At the spin-polarised G₀W₀@r²SCAN (with PBEsol+U's spin-orbit coupling added) level, LiLa$_{2}$FeO$_{6}$ (space group R-3, No. 148) (start: r²SCAN) shows a band gap by G0W0 from r2SCAN with spin-orbit coupling of 2.44 eV, a splitting of the conduction edge between the spins by G0W0 from r2SCAN with spin-orbit coupling of 0.00 eV and a margin from the conduction edge up to the lowest empty d level by G0W0 from r2SCAN with spin-orbit coupling of 0.00 eV.